First-principles data

r²SCAN + spin-orbit coupling run on ordered Cd0.5Zn0.5Se (#31) finished: undoped Seebeck coefficient (a, 900 K) = -455 μV/K, undoped Seebeck coefficient (b, 900 K) = -632 μV/K, undoped Seebeck coefficient (c, 900 K) = -631 μV/K
HSE06 + spin-orbit coupling run on costibite cobalt sulfoantimonide (#31) finished: undoped Seebeck coefficient (300 K) = 332 μV/K, undoped Seebeck coefficient (600 K) = 188 μV/K, undoped Seebeck coefficient (900 K) = 124 μV/K
HSE06 + spin-orbit coupling run on CaBi2Se4 (#166) finished: undoped Seebeck coefficient (a, 300 K) = -417 μV/K, undoped Seebeck coefficient (a, 600 K) = -243 μV/K, undoped Seebeck coefficient (a, 900 K) = -181 μV/K, undoped Seebeck coefficient (c, 300 K) = -148 μV/K, undoped Seebeck coefficient (c, 600 K) = -158 μV/K
r²SCAN + spin-orbit coupling run on 3R-Ta2CS2 (R-3m) (remark: The undoped crystal's own electrons and holes change the coefficient by 10 μV/K or more up to 10²¹ per cm³ at 300 K, up to 10²¹ at 600 K and up to 10²¹ at 900 K, and the second set's often at heavier doping and lower temperature too. Those values, of which some even have their sign reversed, hang on the overlap, and on giving electrons and holes the same relaxation time. r2SCAN can close a real gap) finished: undoped Seebeck coefficient (300 K) = -11 μV/K, undoped Seebeck coefficient (600 K) = -18 μV/K, undoped Seebeck coefficient (900 K) = -22 μV/K
HSE06 + spin-orbit coupling run on Cu2CdSiTe2Se2 (Fmm2) finished: undoped Seebeck coefficient (a, 600 K) = -301 μV/K, undoped Seebeck coefficient (a, 900 K) = -222 μV/K, undoped Seebeck coefficient (b, 600 K) = -750 μV/K, undoped Seebeck coefficient (b, 900 K) = -503 μV/K, undoped Seebeck coefficient (c, 600 K) = -493 μV/K, undoped Seebeck coefficient (c, 900 K) = -355 μV/K
r²SCAN + spin-orbit coupling run on ThCN (#12) finished: undoped Seebeck coefficient (best conducting, 900 K) = 39 μV/K, undoped Seebeck coefficient (second, 900 K) = 714 μV/K, undoped Seebeck coefficient (third, 900 K) = -1039 μV/K
r²SCAN + spin-orbit coupling run on Ag2CdSiSe3S (Cm) (remark: The undoped crystal's own electrons and holes change the coefficient by 10 μV/K or more up to 10¹⁸ per cm³ at 900 K, and the second set's often at heavier doping and lower temperature too. Those values hang on the gap, and on giving electrons and holes the same relaxation time. r2SCAN usually makes a gap too narrow. HSE06 gives these bands a gap of 1.51 eV) finished: undoped Seebeck coefficient (600 K) = -555 μV/K, undoped Seebeck coefficient (900 K) = -385 μV/K
r²SCAN + spin-orbit coupling run on ordered Ba1.5Sr0.5Sn (#72) (remark: The undoped crystal's own electrons and holes change the coefficient by 10 μV/K or more up to 10¹⁸ per cm³ at 300 K, up to 10¹⁹ at 600 K and up to 10²⁰ at 900 K, and the second set's often at heavier doping and lower temperature too. Those values hang on the gap, and on giving electrons and holes the same relaxation time. r2SCAN usually makes a gap too narrow) finished: undoped Seebeck coefficient (300 K) = -98 μV/K, undoped Seebeck coefficient (600 K) = -25 μV/K
r²SCAN + spin-orbit coupling run on BaBiSe2F (#129) (remark: The undoped crystal's own electrons and holes change the coefficient by 10 μV/K or more up to 10¹⁹ per cm³ at 600 K and up to 10²⁰ at 900 K, and the second set's often at heavier doping and lower temperature too. Those values, of which some even have their sign reversed, hang on the gap, and on giving electrons and holes the same relaxation time. r2SCAN usually makes a gap too narrow. HSE06 gives these bands a gap of 0.54 eV) finished: undoped Seebeck coefficient (300 K) = -420 μV/K, undoped Seebeck coefficient (600 K) = -297 μV/K, undoped Seebeck coefficient (900 K) = -234 μV/K
r²SCAN + spin-orbit coupling run on IrGa2 (Cmcm) (remark: The undoped crystal's own electrons and holes change the coefficient by 10 μV/K or more up to 10²¹ per cm³ at 300 K, up to 10²¹ at 600 K and up to 10²¹ at 900 K, and the second set's often at heavier doping and lower temperature too. Those values hang on the overlap, and on giving electrons and holes the same relaxation time. HSE06 gives these bands no gap) finished: undoped Seebeck coefficient (c, 300 K) = -1 μV/K, undoped Seebeck coefficient (c, 600 K) = -1 μV/K, undoped Seebeck coefficient (c, 900 K) = 0 μV/K
r²SCAN + spin-orbit coupling run on cobalt arsenide sulfide (#31) (remark: The undoped crystal's own electrons and holes change the coefficient by 10 μV/K or more up to 10¹⁹ per cm³ at 300 K, up to 10²⁰ at 600 K and up to 10²⁰ at 900 K, and the second set's often at heavier doping and lower temperature too. Those values hang on the gap, and on giving electrons and holes the same relaxation time. r2SCAN usually makes a gap too narrow. HSE06 gives these bands a gap of 0.78 eV) finished: undoped Seebeck coefficient (c, 300 K) = -17 μV/K, undoped Seebeck coefficient (c, 600 K) = -27 μV/K, undoped Seebeck coefficient (c, 900 K) = -33 μV/K
HSE06 + spin-orbit coupling run on SrYAuTe3 (P21/m) finished: undoped Seebeck coefficient (best conducting, 600 K) = 205 μV/K, undoped Seebeck coefficient (best conducting, 900 K) = 110 μV/K, undoped Seebeck coefficient (second, 600 K) = -513 μV/K, undoped Seebeck coefficient (second, 900 K) = -407 μV/K, undoped Seebeck coefficient (third, 600 K) = 40 μV/K, undoped Seebeck coefficient (third, 900 K) = -7 μV/K